Formula, Symmetry, Case, Theory, Result
CaY3, P4/mmm, -, r2SCAN, distance to the convex hull 112 meV atom⁻¹; atomization energy per atom 3.50 eV atom⁻¹; N(EF) 1.51 per eV per atom; unrenormalized Sommerfeld coefficient γ0 14.24 mJ/(mol K²); crystal density 3.59 g/cm³
MoHf3N6, "Ibca, No. 73", -, "PET-MAD, harmonic, on a structure that the potential relaxed and DFT didn't", "upper-to-lower edge frequency ratio of the lowest phonon band gap (machine-learning potential, 1 if no gap) 1.03; EZP (ML potential) 71.1 meV atom⁻¹; S_vib (298 K, MLIP) 191 J/(mol K)"
Zn3Sr4Si5, "P-6m2, No. 187", -, r2SCAN, distance to the convex hull 39 meV atom⁻¹; atomization energy per atom 3.39 eV atom⁻¹; N(EF) 0.30 per eV per atom; unrenormalized Sommerfeld coefficient γ0 8.4 mJ/(mol K²); crystal density 4.02 g/cm³
NiSmSi2, "Cmcm, No. 63", -, r2SCAN, distance to the convex hull 0.0 meV atom⁻¹; N(EF) 0.38 per eV per atom; unrenormalized Sommerfeld coefficient γ0 3.56 mJ/(mol K²); crystal density 6.59 g/cm³
SnInCuCo3, "P3m1, No. 156", -, PBEsol+DMFT, electronic specific heat coefficient 12.012 mJ/(mol K²)
Ti10Ge3As3, "P-62m, No. 189", -, "r2SCAN, harmonic", "ω_upper/ω_lower of the lowest phonon gap (r2SCAN, 1 if none) 1; zero-point energy EZP from r2SCAN phonons 39.8 meV atom⁻¹; r2SCAN phonon entropy Sph(298 K) 434 J/(mol K)"
Al3Fe6Cr, "P2_1/m, No. 11", -, r2SCAN, distance to the convex hull 142 meV atom⁻¹; atomization energy per atom 4.29 eV atom⁻¹; N(EF) 0.56 per eV per atom; unrenormalized Sommerfeld coefficient γ0 13.3 mJ/(mol K²); crystal density 6.23 g/cm³
AuTa2Se6, C2/m, -, r2SCAN+rVV10, distance to the convex hull 19 meV atom⁻¹; atomization energy per atom 4.74 eV atom⁻¹; N(EF) 0.31 per eV per atom; unrenormalized Sommerfeld coefficient γ0 6.57 mJ/(mol K²); crystal density 8.37 g/cm³; formation energy E_f calculated with spin–orbit coupling (SOC) -0.658 eV atom⁻¹
Ga6ZnMg5, "Immm, No. 71", -, r2SCAN, distance to the convex hull 70 meV atom⁻¹; atomization energy per atom 2.35 eV atom⁻¹; N(EF) 0.32 per eV per atom; unrenormalized Sommerfeld coefficient γ0 9.2 mJ/(mol K²); crystal density 4.66 g/cm³
Pt5Sr3Ba, "Pbcm, No. 57", -, "PET-MAD, harmonic, on a structure that the potential relaxed and DFT didn't", "upper-to-lower edge frequency ratio of the lowest phonon band gap (machine-learning potential, 1 if no gap) 1; EZP (ML potential) 17.5 meV atom⁻¹; S_vib (298 K, MLIP) 423.9 J/(mol K)"
U3AlCs2O12, "R-3m, No. 166", -, r2SCAN, distance to the convex hull 55 meV atom⁻¹; atomization energy per atom 6.07 eV atom⁻¹; N(EF) 0.43 per eV per atom; unrenormalized Sommerfeld coefficient γ0 18.2 mJ/(mol K²); crystal density 6.38 g/cm³; formation energy E_f calculated with spin–orbit coupling (SOC) -3.050 eV atom⁻¹
Mo6NbTa5, "Immm, No. 71", -, r2SCAN, distance to the convex hull 0.0 meV atom⁻¹; atomization energy per atom 6.85 eV atom⁻¹; N(EF) 0.58 per eV per atom; unrenormalized Sommerfeld coefficient γ0 16.6 mJ/(mol K²); crystal density 13.09 g/cm³; formation energy E_f calculated with spin–orbit coupling (SOC) -0.194 eV atom⁻¹
AgPdAu2, "Fm-3m, No. 225", -, PBEsol+DMFT, electronic specific heat coefficient 2.484 mJ/(mol K²)
TaNbW2, Fm-3m, "(110) surface, 4.5 Å film", PBEsol+DMFT, electronic specific heat coefficient 13.500 mJ/(mol K²)
RuNbTa2, "Fm-3m, No. 225", -, PBEsol+DMFT, electronic specific heat coefficient 6.560 mJ/(mol K²)
SnZnCa, "P6_3mc, No. 186", -, r2SCAN, ρ(300 K) 5.16 g/cm³; bulk modulus without zero-point or thermal effects 50 GPa; bulk modulus at 0 K 49 GPa; bulk modulus at room temperature 46 GPa; heat capacity at constant pressure (T = 300 K) 74.1 J/(mol K); specific heat capacity at room temperature 0.331 J g⁻¹ K⁻¹